Calculated properties

Crystal	Symmetry	Case	Theory	Result
Al(OH)3 (alumina trihydrate)	P2_12_12_1	T = 300 K	DFT (r2SCAN)	lattice thermal conductivity in 100 nm grains 9.5 W/(m K); lattice thermal diffusivity 5.2 mm²/s; isochoric heat capacity 2.94 MJ/(m³ K)
B4Ba5F2O10	C2/c	T = 300 K	DFT (r2SCAN)	lattice thermal conductivity in 100 nm grains 0.67 W/(m K); isochoric heat capacity 1.96 MJ/(m³ K)